trigonal RuCu$_{3}$Ni$_{2}$ (space group P3m1, No. 156)
functional: PET-OMat-S (machine-learned potential)
conventional cell volume (6 atoms): 71.75 Å³
volume per atom: 11.96 Å³

orthorhombic NiPd$_{5}$ (space group Cmmm, No. 65)
functional: HSE
conventional cell volume: 174.8 Å³
number of formula units Z: 2

monoclinic Mo$_{4}$SSe$_{7}$ (space group Pm, No. 6)
functional: PBE+D3(BJ)
conventional cell volume (12 atoms): 233.2 Å³
volume per atom: 19.43 Å³

36H-silicon carbide
functional: r²SCAN
conventional cell volume: 743.8 Å³
number of atoms in the cell: 72
volume per atom: 10.33 Å³

cubic CaPd$_{7}$ (space group Fm-3m, No. 225)
functional: HSE
conventional cell volume: 507.6 Å³
number of formula units Z: 4
volume per atom: 15.86 Å³

monoclinic Ta$_{2}$Re$_{4}$W (space group C2/m, No. 12)
functional: HSE
conventional cell volume (Z = 2): 218.8 Å³

NiAs-type CoSe (space group P63/mmc)
functional: r²SCAN
conventional cell volume (4 atoms): 62.64 Å³

tetragonal Hf$_{2}$V$_{2}$Ru (space group I4/mmm, No. 139)
functional: r²SCAN
conventional cell volume (Z = 2): 169.9 Å³